Task: estimate the r²SCAN result for AgBaSn [Imm2].
Answer: conventional cell volume 361.9 Å³ and number of atoms in the cell 12

Task: estimate the GGA-PBE result for CaPt5 [P6/mmm].
Answer: volume of the unit cell 111.9 Å³, number of formula units Z 1 and volume per atom 18.66 Å³

Task: estimate the GGA-PBE result for LaOs4Zr [P-3m1].
Answer: unit cell volume (Z = 2) 217.8 Å³ and volume per atom 18.15 Å³

Task: estimate the r2SCAN0 result for La-4310 [Cmce].
Answer: cell volume V (68 atoms) 822.1 Å³

Q: What does r²SCAN give for NbMoPt4 [Pmmm]?
A: The unit-cell volume is 92.75 Å³ and the number of atoms in the cell is 6.

Q: What does GGA-PBEsol give for AlAs2B [I212121]?
A: The volume of the conventional unit cell (32 atoms) is 571.4 Å³ and the volume per atom is 17.86 Å³.

Task: estimate the r²SCAN result for Al3Ge5Mo4 [P3212].
Answer: conventional cell volume (36 atoms) 537.5 Å³ and volume per atom 14.93 Å³

Task: estimate the r²SCAN result for In10SnS14 [Pm].
Answer: cell volume V (25 atoms) 596.0 Å³ and volume per atom 23.84 Å³